{"formula": "In2AuSr", "sg": "P21/m, monoclinic", "xc": "r2SCAN", "plasma frequency [eV]": 3.56, "Fermi velocity vF (rms) [×10⁵ m/s]": 5.95, "electrical resistivity times electron MFP [×10⁻¹⁶ Ω m²]": 24.6, "lowest free-carrier plasma energy [eV]": 2.70, "maximum Drude plasma frequency [eV]": 4.04, "best-axis ρλ [×10⁻¹⁶ Ω m²]": 20.4}
{"formula": "Pd8Sn2B", "sg": "Immm", "xc": "r2SCAN", "plasma frequency [eV]": 5.24, "Fermi velocity vF (rms) [×10⁵ m/s]": 6.82, "electrical resistivity times electron MFP [×10⁻¹⁶ Ω m²]": 12.7, "lowest free-carrier plasma energy [eV]": 4.24, "maximum Drude plasma frequency [eV]": 5.79, "best-axis ρλ [×10⁻¹⁶ Ω m²]": 10.4}
{"formula": "AuFe4Zr5", "sg": "P4/mmm, tetragonal", "xc": "r2SCAN", "plasma frequency [eV]": 3.62, "Fermi velocity vF (rms) [×10⁵ m/s]": 3.41, "electrical resistivity times electron MFP [×10⁻¹⁶ Ω m²]": 14.6, "lowest free-carrier plasma energy [eV]": 1.94, "maximum Drude plasma frequency [eV]": 4.21, "best-axis ρλ [×10⁻¹⁶ Ω m²]": 10.8}
{"formula": "AlRhCa2", "sg": "R3m, rhombohedral", "xc": "r²SCAN+rVV10", "plasma frequency [eV]": 4.38, "Fermi velocity vF (rms) [×10⁵ m/s]": 5.86, "electrical resistivity times electron MFP [×10⁻¹⁶ Ω m²]": 15.9, "lowest free-carrier plasma energy [eV]": 4.12, "maximum Drude plasma frequency [eV]": 4.51, "best-axis ρλ [×10⁻¹⁶ Ω m²]": 15.8}
{"formula": "Rh8Cr", "sg": "I4/mmm, tetragonal", "xc": "r2SCAN", "plasma frequency [eV]": 6.89, "Fermi velocity vF (rms) [×10⁵ m/s]": 4.75, "electrical resistivity times electron MFP [×10⁻¹⁶ Ω m²]": 5.48, "lowest free-carrier plasma energy [eV]": 6.82, "maximum Drude plasma frequency [eV]": 7.01, "best-axis ρλ [×10⁻¹⁶ Ω m²]": 5.28}
{"formula": "Y2Ir3PdSi4", "sg": "P-4m2", "xc": "r2SCAN", "plasma frequency [eV]": 4.08, "Fermi velocity vF (rms) [×10⁵ m/s]": 5.09, "electrical resistivity times electron MFP [×10⁻¹⁶ Ω m²]": 15.5, "lowest free-carrier plasma energy [eV]": 2.31, "maximum Drude plasma frequency [eV]": 4.73, "best-axis ρλ [×10⁻¹⁶ Ω m²]": 11.6}
{"formula": "Pt9Zr2Sc", "sg": "P4/mmm, tetragonal", "xc": "r2SCAN", "plasma frequency [eV]": 3.25, "Fermi velocity vF (rms) [×10⁵ m/s]": 4.53, "electrical resistivity times electron MFP [×10⁻¹⁶ Ω m²]": 24.6, "lowest free-carrier plasma energy [eV]": 2.97, "maximum Drude plasma frequency [eV]": 3.38, "best-axis ρλ [×10⁻¹⁶ Ω m²]": 23.9}
{"formula": "Cr3V2", "sg": "I4/mmm, tetragonal", "xc": "r2SCAN", "plasma frequency [eV]": 4.91, "Fermi velocity vF (rms) [×10⁵ m/s]": 3.90, "electrical resistivity times electron MFP [×10⁻¹⁶ Ω m²]": 8.70, "lowest free-carrier plasma energy [eV]": 3.33, "maximum Drude plasma frequency [eV]": 5.54, "best-axis ρλ [×10⁻¹⁶ Ω m²]": 6.75}